formula & space group & method & result \\
\hline
wurtzite CdO & P6₃mc & PBE & volume of the conventional unit cell 68.40 Å³; number of atoms in the cell 4 \\
MgGa2Se4 & I-4 & rev-vdW-DF2 & volume of the conventional unit cell 357.1 Å³; number of formula units Z 2; volume per atom 25.51 Å³ \\
LiGe₂VO₆ & P2₁/c & r²SCAN+U & volume of the conventional unit cell (Z = 4) 442.4 Å³ \\
CaMg2 & P63/mmc & r²SCAN+D4 & volume of the conventional unit cell 339.7 Å³; number of atoms in the cell 12; volume per atom 28.31 Å³ \\
AcI₃ & P6₃/m & r2SCAN & volume of the conventional unit cell (Z = 2) 345.8 Å³ \\
C9H15NO7 & Cc & r²SCAN+rVV10 & volume of the conventional unit cell (Z = 4) 1044 Å³ \\
α-ThSi2-type LaSi₂ & I4₁/amd & PET-MAD-S 1.6 (machine-learned potential) & volume of the conventional unit cell 258.1 Å³; number of formula units Z 4; volume per atom 21.51 Å³ \\
GaAl₄N₂Sb₃ & I4̄m2 & TM & volume of the conventional unit cell 382.7 Å³; number of atoms in the cell 20; volume per atom 19.13 Å³ \\